We ran DFT-r2SCAN on NiZn8 (I4/mmm) and found that its unscreened Drude ħω_p is 7.88 eV, its lowest unscreened intraband plasma energy over electric-field directions is 7.53 eV, its lowest plasmon energy ħω_pl is 12.74 eV, its negative of the ratio of the real to the imaginary part of the permittivity at 633 nm is 0.93, its absorptance averaged over the solar spectrum in the opaque limit is 24 % and its light transmittance τv of a 10 nm layer is 19 %.

When monoclinic La1 O3 Y1 (#11) is calculated with DFT-r2SCAN, the heat of formation is -3.81 eV per atom.

We ran DFT-r2SCAN on trigonal O2 S1 Sc2 (#164) and found that its heat of formation is -3.35 eV per atom. Experiment gives O2 S1 Sc2 (hexagonal, P63/mmc) a formation enthalpy of -1828 kJ/mol, or -3.789 eV/atom (298 K).

When LaSn3(110) deposited on ZnSnP2(110) is calculated with r²SCAN+rVV10 with HSE06 band edges (remark: this method failed a lab check: a barrier's change between two metals on one substrate), the Schottky barrier to the conduction band is 0.85 eV and the Schottky barrier to the valence band is 0.87 eV.